First-principles data

compound, space group, case, theory, Np isomer shift relative to NpAl2 [mm/s]
NpPd2Ge2, I4/mmm, 237Np Mössbauer spectrum, DFT (r2SCAN), 22